Calculated properties

compound, space group, method, volume of the conventional unit cell (Z = 1) [Å³]
VRh2Pt, #123, OFR2, 54.69